r2SCAN+rVV10 predicts that Mo2ZrSnS8 [P2/m, #10] has an average of the 6 shortest interatomic distances from the Mo site of 2.457 Å.